Computed values

compound; symmetry; method; result
NbHfBa₂O₅N; P4mm; hybrid DFT (HSE06); "unit cell volume 143.5 Å³; number of atoms in the cell 10; volume per atom 14.35 Å³"
AlSc₂F₉; P3̄m1; DFT (r2SCAN); "unit cell volume 175.8 Å³; number of formula units Z 1"
Cu3TaTe3Se; R3m; DFT (r2SCAN); volume of the conventional unit cell (hexagonal axes, Z = 3) 614.2 Å³
IrBaP; P2₁3; r2SCAN+rVV10; unit cell volume (12 atoms) 271.8 Å³